DFT results

triclinic Os₂NBr₈ (P1̄, No. 2) was studied in hybrid DFT (HSE06), where its size of the largest magnetic moment inside any osmium atomic sphere equals 0.44 μB, its size of the largest magnetic moment inside any bromine atomic sphere equals 0.15 μB and its size of the largest magnetic moment inside any nitrogen atomic sphere equals 0.15 μB. monoclinic Ge₄Si₃C (Pm, No. 6) was studied in GFN1-xTB (tight binding) (remark: doubtful: it relaxed to a cell whose proportions differ from the given one's by over 8%), where its frequency of the lowest Γ-point optical mode (negative values denote imaginary frequencies) equals 60.10 1/cm.